compound, space group, case, functional, remark, result
magnesium manganite, Cm, -, r²SCAN+U, -, largest spin moment within a sphere 3.94 μB
P6/mmm YCu5(0001) on Fm-3m GeTe(111), -, -, r²SCAN+rVV10, -, shortest distance across 2.49 Å; interface dipole 0.36 eV
Cu2MgSiTe4, I-42m, "Ho on Cu's site, in the growth that favours it most", r²SCAN+rVV10 with HSE06 band edges, further charges may be stable, formation energy with Fermi level in mid gap 2.98 eV
BCaGa2Ru2, P4/mmm, -, DFT-r2SCAN, -, mean interband ε2 from 800 to 2500 nm 19
IrMnRh4, Cmmm, -, DFT-r2SCAN, -, log moment slope with log volume 1.53; hydrostatic bulk modulus 250 GPa
HgZn2CdTe4, Pm, -, DFT-r2SCAN, -, lowest optical phonon at the zone centre (negative if imaginary) 24.60 cm⁻¹
Eu2In, Pnma, -, DFT-r2SCAN, -, field gradient Vzz (In) 5.97 ×10²¹ V/m²; field gradient's asymmetry (In) 0.70; quadrupole coupling size (In) 112 MHz; highest NQR line (In) 17.8 MHz
Si2V2W, P4/mbm, -, DFT-r2SCAN, -, calculated band gap 0.0 eV
CdKPbRb, Ama2, -, r²SCAN shifted to the HSE06 gap, -, refractive index at 589 nm (along a) 3.74; refractive index at 589 nm (along b) 3.48; refractive index at 589 nm (along c) 2.16
AgO2Pd, P2/m, electron transport, HSE06 + spin-orbit coupling, -, Seebeck coefficient at 900 K (doping 1e+18 per cm³) -663 μV/K; Seebeck coefficient at 900 K (doping 1e+19 per cm³) -481 μV/K; Seebeck coefficient at 900 K (doping 1e+20 per cm³) -285 μV/K; Seebeck coefficient at 900 K (doping 1e+21 per cm³) -116 μV/K
C2/m TaAs2(20-1) on C2/c Ta2O5(110), -, -, r²SCAN+rVV10, -, shortest distance across 1.93 Å; interface dipole 0.565 eV
NdScO3, Pnma, -, AM05, -, isotropic shear modulus 84.4 GPa; isotropic Young's modulus 217 GPa; isotropic Poisson's ratio 0.285; elastic constant C11 282 GPa; elastic constant C12 113 GPa; elastic constant C13 128 GPa
BaS4SrZr, P21/m, on the lattice of BaSrTiS4, DFT-r2SCAN, -, lowest optical phonon at the zone centre (negative if imaginary) -64.43 cm⁻¹; mean electronic relative permittivity 4.856; long-wavelength refractive index (mean over directions) 2.204
Mg2MnO6V, P1, -, r²SCAN+U, -, magnetisation 0.47 T
(10-11)-oriented O6Ta3Ti surface, R-3, terminated by O over O and Ta, r²SCAN+U, -, outer atoms move out from slab middle (O) -0.05 Å
NiScZn2, Cmcm, -, DFT-r2SCAN, -, quadrupole coupling size (Ni) 20.8 MHz; highest NQR line (Ni) 10.4 MHz; field gradient Vzz (Zn) -2.91 ×10²¹ V/m²; field gradient's asymmetry (Zn) 0.73; quadrupole coupling size (Zn) 8.59 MHz; highest NQR line (Zn) 2.37 MHz